Formula & Space group & System & Method & Remark & Result \\
\hline
AlBP2 & P3m1 & - & r²SCAN & - & min. optical phonon freq. at Γ (imag. as negative) 138.5 1/cm; mean κ_lat (T = 300 K) 58.73 W/mK; lattice thermal conductivity perpendicular to the c axis at 300 K 59.62 W/mK; κ_L,c(300 K) 56.95 W/mK; average lattice thermal conductivity of the isotopically pure crystal at 300 K 59.55 W/mK \\
tetragonal MoB & - & biaxially strained by +1.6% in the (100) plane, cell otherwise fixed & GGA-PBEsol & - & min. optical phonon freq. at Γ (imag. as negative) 153.1 1/cm \\
V3Ge2Sn & Imm2 & - & GGA-PBEsol & doubtful: it relaxed to a cell whose proportions differ from the given one's by over 8% & min. optical phonon freq. at Γ (imag. as negative) -60.42 1/cm \\
GdNiP2 & P4/nmm, tetragonal & - & PET-OMat-S (machine-learned potential) & - & min. optical phonon freq. at Γ (imag. as negative) -169.2 1/cm \\
Cu2ZnI4 & I-42m, tetragonal & - & r²SCAN & - & min. optical phonon freq. at Γ (imag. as negative) 50.87 1/cm \\
GaAl2P3 & Immm & - & GFN1-xTB (tight binding) & - & min. optical phonon freq. at Γ (imag. as negative) 104.1 1/cm \\
ordered Cd0.25Zn0.75S0.5Se0.5 & P3m1, trigonal & - & PET-OMAD-S (machine-learned potential) & - & min. optical phonon freq. at Γ (imag. as negative) 36.54 1/cm; mean κ_lat (T = 300 K) 8.322 W/mK; lattice thermal conductivity perpendicular to the c axis at 300 K 9.231 W/mK; κ_L,c(300 K) 6.503 W/mK; average lattice thermal conductivity of the isotopically pure crystal at 300 K 8.603 W/mK \\
ordered Mg0.5Hg0.5SnAs1.5P0.5 & P1, triclinic & (001) plane strained biaxially by +2.25% & r²SCAN & - & min. optical phonon freq. at Γ (imag. as negative) 40.70 1/cm \\
In2SnTeO8 & Cmmm, orthorhombic & at 4 GPa & r²SCAN & - & min. optical phonon freq. at Γ (imag. as negative) 75.99 1/cm \\
HfPt2Si2 & I4/mmm & - & HSE & - & min. optical phonon freq. at Γ (imag. as negative) -62.16 1/cm \\
Mg2Pb2SnS5 & R3m & - & PET-MAD-S 1.6 (machine-learned potential) & - & min. optical phonon freq. at Γ (imag. as negative) 35.55 1/cm \\
Hf2N2S & I4/mmm, tetragonal & - & GGA-PBEsol & - & min. optical phonon freq. at Γ (imag. as negative) 26.81 1/cm \\
ordered Mg0.5Cd0.5Se & P-4m2, tetragonal & (100) plane strained biaxially by -0.75% & GGA-PBEsol & - & min. optical phonon freq. at Γ (imag. as negative) 38.65 1/cm; average ε_∞ 6.000; n_∞ (orientational average) 2.449 \\
WC2 & R-3m & on the lattice of WB2 & GGA-PBEsol & - & min. optical phonon freq. at Γ (imag. as negative) -856.5 1/cm \\
ordered AgInSe0.5S1.5 & C2, monoclinic & biaxially strained by +1.5% in the (001) plane, cell otherwise fixed & HSE12 & - & min. optical phonon freq. at Γ (imag. as negative) 39.37 1/cm \\
ScNbAl4 & F-43m, cubic & - & PET-OMat-S (machine-learned potential) & - & min. optical phonon freq. at Γ (imag. as negative) 141.1 1/cm \\